DFT results

Within r²SCAN, AlRuMnV [P4mm, #99] is found to have a V 3d contribution to N(EF) in states per eV per V atom of 0.92, a Mn 3d contribution to N(EF) in states per eV per Mn atom of 0.99, a Ru 4d contribution to N(EF) in states per eV per Ru atom of 0.78 and an Al 3p contribution to N(EF) in states per eV per Al atom of 0.19.

a vertical PbI2/PtSeTe heterostructure of monolayers was studied in HSE06 with r2SCAN's spin-orbit shift, where its calculated bandgap of the bottom layer equals 1.13 eV and its calculated bandgap of the top layer equals 2.54 eV.

ZnCd3S3Te [P3m1, #156] (biaxially strained by +1.5% in the (0001) plane) was studied in PBEsol, where its lowest Γ-point phonon frequency excluding acoustic modes (imaginary reported as negative) equals 24.34 cm-1.

Within r²SCAN, La8Ga2Ti2O19 [Pm] is found to have an avg. Bader vol. (La) of 19.0 Å3, an avg. Bader vol. (Ga) of 11.3 Å3, an avg. Bader vol. (Ti) of 7.8 Å3 and an avg. Bader vol. (O) of 16.0 Å3.

Pt3Hf2Mg2 [R-3m, #166] was studied in r²SCAN, where its volume-normalised absorption cross-section of a small spherical particle in water over 400–700 nm equals 23 μm²/μm³ and its volume-normalised absorption cross-section of a small spherical particle in water over 700–1350 nm equals 4.9 μm²/μm³.

Within r²SCAN, RuCoTaSc [P4mm, #99] is found to have a magnetization M of 0.28 Bohr magnetons per atom.

CrCuTe4 [C2/m, #12] was studied in HSE06, where its calculated bandgap equals 0.00 eV.

Tl5Po2Cl [I4/mcm, #140] was studied in r2SCAN+rVV10, where its N(EF) including spin-orbit coupling equals 0.014 per eV per atom.

Pb2HgI3Cl [Cm, #8] was studied in MACE-MPA-0 (machine-learned potential), where its bulk modulus B equals 5 GPa.

a MoO3(100) (Pnma)/MgH2(110) (P4_2/mnm) junction was studied in r2SCAN+rVV10, where its work of separation per unit area equals 0.222 J m⁻², its closest atomic contact across the interface equals 2.16 angstrom and its interface dipole Δ equals 0.0118 eV.

a Pd2B(101) (Pnnm)/AlN(11-20) (P6_3mc) junction was studied in r2SCAN+rVV10, where its closest atomic contact across the interface equals 2.16 angstrom and its interface dipole Δ equals 0.603 eV.

Within r²SCAN, Ga12NiHo4 [Im-3m, #229] is found to have an elastic modulus c11 of 167 GPa, an elastic modulus c12 of 48.4 GPa and an elastic modulus c44 of 61.5 GPa.

Within r2SCAN+rVV10, inverse perovskite BaLiF3 is found to have an enthalpy of formation of -3.85 eV per atom.

Within r²SCAN, glassy TiO2-La2O3-Al2O3 (molar ratio 57.1:24.3:18.6) (remark: a learned potential made the glass) is found to have a static dielectric constant ε0 of 19.6.

Within r2SCAN+rVV10, glassy MgO-doped SnO2 (24 mol% MgO) (remark: a learned potential made the glass; this method failed its lab check; its conductivities tend to be low) is found to have an AF thermal conductivity at 100 K of 0.426 W/m-K, an AF thermal conductivity at 150 K of 0.583 W/m-K, an AF thermal conductivity at 200 K of 0.696 W/m-K, an AF thermal conductivity at 250 K of 0.776 W/m-K, an AF thermal conductivity at 400 K of 0.902 W/m-K and an AF thermal conductivity at 500 K of 0.941 W/m-K.

Within r²SCAN, the (110) face of NiCa2N2 [I4/mmm, #139] (outermost layer NiCa2N2, subsurface NiCa2N2, from the bulk band edges) is found to have a surface ionisation energy of 3.86 eV.